First-principles data

According to DFT (PBEsol), La$_{4}$Rh$_{2}$Cu$_{3}$Au in Cm (+2% (001) biaxial strain) has a longest distance from La to its first shell of neighbours of 3.377 Å and a strain normal to the (001) plane of -2.435 %.